Simulation summary

Li2LaIn in Fm-3m | r²SCAN | electrical resistivity of a square nanowire 8 nm wide at room temperature (r2SCAN): 132.4 micro-ohm cm
Zr2GeSb3 in P-4m2 | r²SCAN | electrical resistivity of a square nanowire 8 nm wide at room temperature (r2SCAN): 50.8 micro-ohm cm
Ba2P in R-3m | r²SCAN | electrical resistivity of a square nanowire 8 nm wide at room temperature (r2SCAN): 48.6 micro-ohm cm
SrPd2P2 in I4/mmm | r²SCAN | electrical resistivity of a square nanowire 8 nm wide at room temperature (r2SCAN): 23.1 micro-ohm cm
YPd2Sn in Fm-3m | r²SCAN | electrical resistivity of a square nanowire 8 nm wide at room temperature (r2SCAN): 125.4 micro-ohm cm
lanthanum disilicide in P6/mmm | r²SCAN | electrical resistivity of a square nanowire 8 nm wide at room temperature (r2SCAN): 33.0 micro-ohm cm
L10 TiGa | r²SCAN | electrical resistivity of a square nanowire 8 nm wide at room temperature (r2SCAN): 18.3 micro-ohm cm
SrAl2 in Imma | r²SCAN | electrical resistivity of a square nanowire 8 nm wide at room temperature (r2SCAN): 42.0 micro-ohm cm
YThSbTe in P4/mmm | r²SCAN | electrical resistivity of a square nanowire 8 nm wide at room temperature (r2SCAN): 40.9 micro-ohm cm
TiNiBe4 in P-6m2 | r²SCAN | electrical resistivity of a square nanowire 8 nm wide at room temperature (r2SCAN): 22.4 micro-ohm cm
CaPdAl in Cmcm | r²SCAN | electrical resistivity of a square nanowire 8 nm wide at room temperature (r2SCAN): 16.3 micro-ohm cm
LaPd2Be2C in I4/mmm | r²SCAN | electrical resistivity of a square nanowire 8 nm wide at room temperature (r2SCAN): 23.8 micro-ohm cm
Ca2Cu in I4/mmm | r²SCAN | electrical resistivity of a square nanowire 8 nm wide at room temperature (r2SCAN): 23.0 micro-ohm cm
MgRh2Tl in Fm-3m | r²SCAN | electrical resistivity of a square nanowire 8 nm wide at room temperature (r2SCAN): 24.2 micro-ohm cm
D022 TaPd3 in I4/mmm | r²SCAN | electrical resistivity of a square nanowire 8 nm wide at room temperature (r2SCAN): 21.5 micro-ohm cm
Y2H2O in P-3m1 | r²SCAN | electrical resistivity of a square nanowire 8 nm wide at room temperature (r2SCAN): 30.0 micro-ohm cm